{"formula": "CuAu-ordered GaAlAs2", "sg": "P-4m2", "xc": "QSGW with the vertex", "quasiparticle band gap from QSGW including vertex corrections [eV]": 2.16, "lowest direct QP bandgap (QSGW incl. vertex correction) [eV]": 2.25}
{"formula": "YAgSn", "sg": "F-43m, no. 216", "xc": "DFT-r2SCAN", "ρ [g/cc]": 6.93, "energy above the convex hull of competing phases [meV per atom]": 47, "E_coh [eV per atom]": 4.04, "Fermi-level density of states [per eV per atom]": 0.12}
{"formula": "Ca2BiO2(AsO4)", "sg": "Cmc21", "xc": "r2SCAN+rVV10", "ρ [g/cc]": 5.29, "energy above the convex hull of competing phases [meV per atom]": -31, "E_coh [eV per atom]": 5.07}
{"formula": "SrZr2N3", "sg": "P-3m1, no. 164", "xc": "DFT-r2SCAN", "ΔHf [eV per atom]": -1.70}
{"formula": "Ti3V2Zn", "sg": "P4/mmm, no. 123", "xc": "DFT-r2SCAN", "Ti 3d partial density of states at the Fermi level per eV per Ti atom": 0.46, "V 3d partial density of states at the Fermi level per eV per V atom": 0.24, "Zn 3d partial density of states at the Fermi level per eV per Zn atom": 0.006}
{"formula": "magnesium metasilicate (MgSiO3)", "sg": "Pbca, no. 61", "case": "F_{O} center, site 8c at 0.19 0.57 0.98", "xc": "DFT-HSE06", "E(+/-) - E_VBM [eV]": 5.60, "E_CBM - E(+/-) [eV]": 1.17}
{"formula": "Cu2Cd0.917Mg0.083SiSe4", "sg": "Pmn21", "case": "random alloy", "xc": "DFT-r2SCAN", "average first-neighbour Cd–Se interatomic distance [Å]": 2.67, "average first-neighbour Mg–Se interatomic distance [Å]": 2.60}
{"formula": "ordered Zr1.5Ti0.5N", "sg": "Amm2, no. 38", "xc": "TM", "DOS within ~0.4 eV of EF [states/eV per atom]": 0.521, "mixing enthalpy with respect to Pnnm Zr2N and Pnnm Ti2N [meV per atom]": 33.81}
{"formula": "AgBiOTe", "sg": "P4/nmm, no. 129", "xc": "DFT-r2SCAN", "EFG Vzz (Ag) [×10²¹ V/m²]": -1.81, "silver electric field gradient (EFG) asymmetry parameter": 0.00, "EFG Vzz (Bi) [×10²¹ V/m²]": -7.69, "bismuth electric field gradient (EFG) asymmetry parameter": 0.00, "unsigned quadrupole coupling constant (QCC) of Bi [MHz]": 78.5, "highest nuclear quadrupole resonance frequency of bismuth [MHz]": 13.1}
{"formula": "film of tetragonal HfO2(101) on hexagonal WS2(0001)", "xc": "r2SCAN+rVV10", "interface separation energy [J/m²]": 0.35, "minimum interfacial distance [Å]": 2.92, "interface dipole Δ [eV]": 0.08}
{"formula": "ordered SrCu2As1.5P0.5", "sg": "P-4m2, no. 115", "xc": "DFT-r2SCAN", "mean net atomic charge of Sr from Bader analysis [e]": 1.42, "mean net atomic charge of Cu from Bader analysis [e]": 0.09, "mean net atomic charge of As from Bader analysis [e]": -0.83, "mean net atomic charge of P from Bader analysis [e]": -0.70}
{"formula": "thallium manganese chloride (TlMnCl3)", "sg": "Pnma, no. 62", "xc": "r2SCAN+U+rVV10", "electron band mass [m0]": 0.59}